Computed values

tetragonal Ba2SiP4 in I-42d, tetragonal was studied in HSE06 with spin-orbit coupling where it matters, at 300 K, where its density-of-states mass of the electrons in HSE06 equals 1.47 mₑ.
Li2CaSnS4 in I-42m was studied in HSE06 with spin-orbit coupling where it matters, at 300 K, where its density-of-states mass of the electrons in HSE06 equals 0.51 mₑ.